DFT-r2SCAN run on Sc6IrAg5 [Immm] (remark: metallic, and in good metals electrons carry most of the heat) finished: bulk/shear modulus ratio = 2.95, compressional wave velocity = 4.45 km/s, shear-wave speed cs = 2.15 km/s, vm = 2.42 km/s, Debye temp. = 268 K, κ_min = 0.68 W m-1 K-1
DFT-HSE06 run on Pb5SnS6 [C2/m] finished: E_f = -0.5 eV per atom
SOGGA run on HfSnPtSe6 [R3], sheet, 1 layer finished: surface EA = 4.8 eV
DFT-r2SCAN run on NaGdO2 [I41/amd], calculated at 600 K finished: κL ∥ a (within one 100 nm grain) = 2.0 W m-1 K-1, κL along b in a single 100 nm grain = 2.0 W m-1 K-1, lattice thermal conductivity κL of an individual 100 nm crystallite along the c axis = 1.9 W m-1 K-1
r²SCAN+rVV10 run on Ba3SnP3 [P21/c] finished: C44 = 20.3 GPa, C55 = 26.9 GPa, C66 = 23.3 GPa, C15 = -0.9 GPa, C25 = 0.5 GPa, C35 = 4.3 GPa
r²SCAN+rVV10 run on SnSe7 [P-3m1] finished: mean atomic volume = 25 Å³/atom
r²SCAN+U run on Ba4YFe3O12 [P-1] finished: first-order pressure coefficient of the electronic gap = -11.4 meV/GPa, computed band gap volume deformation potential = 1.23 eV, computed direct band gap deformation potential ∂Eg,dir/∂ln V = 2.77 eV, fractional change in magnetic moment per fractional change in volume = 0.37, B = 108 GPa
r²SCAN+rVV10 run on BaCaMgP2 [Cmc21] finished: lattice thermal conductivity along the a axis at 300 K from the Boltzmann transport equation with r2SCAN = 3.40 W m-1 K-1, phonon thermal conductivity along b at 300 K from r²SCAN Boltzmann transport calculations = 1.84 W m-1 K-1, lattice thermal conductivity along [001] at 300 K obtained by solving the BTE with r2SCAN force constants = 2.66 W m-1 K-1, MFP below which phonons contribute 50% of κ_lat at 300 K (r²SCAN, BTE) = 30.4 nm, r2SCAN-BTE orientationally averaged lattice thermal conductivity at 300 K in the isotopically pure limit = 2.66 W m-1 K-1, relative weight of four-phonon processes in the scattering of heat-conducting phonons at 300 K (r2SCAN Boltzmann transport) = 4.5 %
DFT-r2SCAN run on LaGaAl [C2/m] finished: ρ × λ (worst axis) = 36.1 ×10⁻¹⁶ Ω m²
r²SCAN+rVV10 run on CaPb2O2Br2 [C2/m] finished: conduction-band effective mass = 0.47 m_e
DFT-r2SCAN run on PrAgSb2 [P4/nmm] finished: electron-phonon coupling strength = 0.33, relative contribution of the three lowest phonon branches to λ = 9 %, superconducting transition temperature neglecting 4f magnetic moments = 0.00 K, anisotropic superconducting Tc neglecting 4f magnetic moments = 0.44 K, Sommerfeld constant γ including the electron-phonon factor (1 + λ) = 3.1 mJ/(K² mol of formula units), Fermi-level density of states g(EF) summed over spin = 0.25 per eV per atom
DFT-r2SCAN run on LaAu2As2 [Cmcm] finished: La 5d electron count per atom (filled states) = 2.1, La 4f electron count per atom (filled states) = 0.2, mean energy of the filled lanthanum 4f states measured from the Fermi level = -1.78 eV, Au 5d electron count per atom (filled states) = 9.7, mean energy of the filled gold 5d states measured from the Fermi level = -4.46 eV, As 4s electron count per atom (filled states) = 1.6
DFT-r2SCAN run on MnPd4Au4 [I4/mmm] finished: Mn-projected spin moment magnitude from a calculation with spin-orbit coupling = 4.29 μB, total spin mag. moment incl. SO coupling = 4.89 μB per formula unit
r²SCAN + SOC run on BaSeS [Cmcm] finished: magnitude of the valence-band spin splitting = 0.00 meV, k-linear spin-splitting coefficient of the valence band = 0.00 eV Å, conduction-band spin splitting = 0.00 meV, linear spin-splitting coefficient of the conduction band = 0.00 eV Å
DFT-r2SCAN run on Y3Pt5 [Cmcm] finished: unscreened plasma energy of the conduction electrons = 3.46 eV, minimum unscreened ħω_p over polarizations = 3.32 eV, energy of the lowest-lying plasmon = 12.41 eV, −ε′/ε″ (633 nm) = 0.03, fraction of incident sunlight absorbed by an opaque specimen = 42 %, T_vis of a 10 nm film = 21 %
r²SCAN+rVV10 run on K4ZnBi2 [C2221], (001) surface finished: surface energy σ = 0.3 J/m2
DFT-r2SCAN run on La3CuN [Pnma] finished: g(EF) = 0.60 per eV per atom
DFT-r2SCAN run on Sc4Pt3Zn [R-3m] finished: ε2^inter(0.5 eV) = 82, ε2^inter(0.75 eV) = 41, ε2^inter(1 eV) = 20, ε2^inter(1.25 eV) = 14, ε2^inter(1.5 eV) = 9.5, ε2^inter(2 eV) = 6.4
DFT-r2SCAN run on PtAu5Zn6 [Immm] finished: DOS(EF) (with SOC) = 0.25 per eV per atom
r²SCAN with HSE06 band edges run on K2LiGaF6 [Fm-3m], Ga vacancy finished: ZPL position for electron capture by a center of charge -2 = 3.86 eV, Franck–Condon relaxation energy on electron trapping by the -2 charge state = 2.81 eV, avg. phonon energy (e⁻ capture at q = -2) = 47 meV, S (Huang–Rhys, lower bound) for e⁻ capture at q = -2 = 59.8, classical barrier for nonradiative electron capture in the -2 charge state = 0.10 eV, emission peak energy for radiative electron capture in charge state -2 = 1.05 eV
r²SCAN+rVV10 run on K3MnU2Se6 [C2/m] finished: K 3p electron count per atom (filled states) = 6.0, VBM-referenced center of mass of the occupied K 3p partial DOS = -14.64 eV, Mn 3d electron count per atom (filled states) = 5.3, VBM-referenced center of mass of the occupied Mn 3d partial DOS = -3.84 eV, U 6d electron count per atom (filled states) = 2.2, U 5f electron count per atom (filled states) = 3.0
TM run on Au2InSn [R3m] finished: E_f = 0.0 eV per atom
DFT-r2SCAN run on Na2Nb4O7(SeO3)4 [P-1] finished: shear modulus G = 36.6 GPa, Young's modulus E = 91.6 GPa, Poisson's ratio = 0.25, density ρ = 4.11 g/cc, B = 55.3 GPa, AU = 1.3
r²SCAN+rVV10 run on Tl4S3 [P21/c] finished: distance between the nearest thallium and sulfur atoms = 2.51 Å
DSH run on Hf2N2Se [Immm] finished: computed lowest direct band-gap energy E_dir = 3.071 eV
DFT-r2SCAN run on NiIr5 [Pmmn] finished: ħω_p = 4.28 eV, Fermi-surface rms average of vF = 2.88 ×10⁵ m/s, ρλ = 8.61 ×10⁻¹⁶ Ω m², minimum plasma frequency = 4.06 eV, max. plasma freq. = 4.43 eV, ρλ along the most favorable axis = 7.76 ×10⁻¹⁶ Ω m²
DFT-r2SCAN run on NbCoNiRh [Pmmm] finished: unscreened plasma energy of the conduction electrons = 3.76 eV, minimum unscreened ħω_p over polarizations = 3.42 eV, energy of the lowest-lying plasmon = 9.49 eV, fraction of incident sunlight absorbed by an opaque specimen = 37 %, T_vis of a 10 nm film = 8 %, width of the hyperbolic frequency range = 0.00 eV
DFT-r2SCAN run on MgZn2O3 [Cmc21] finished: total magnetic moment per atom = 0.0 Bohr magnetons per atom
DFT-HSE06 run on NaWF6 [C2/m] finished: computed smallest valence-to-conduction band separation at the same k-point = 2.15 eV
r²SCAN+rVV10 run on Cd(NH3)2Br2 [C2/m] finished: conduction-band effective mass = 0.34 m_e
PET-OMat-S (machine-learned potential) run on PbHg2Zn2Se5 [R3m] finished: E_f = -0.4 eV per atom
r²SCAN+rVV10 run on Be2CON2 [Pmc21] finished: mean atomic volume = 7 Å³/atom